DFT results

Within r2SCAN+U+rVV10, Co$_{2}$PoO$_{3}$Cl$_{2}$ [P2$_{1}$/m] is found to have a DOS effective mass m*$_{DOS}$ (holes) of 5.5 m₀, a VB effective density of states at room temperature of 3.3e+20 cm⁻³ and an energy offset ΔE to the next same-spin valence band of 0.00 eV.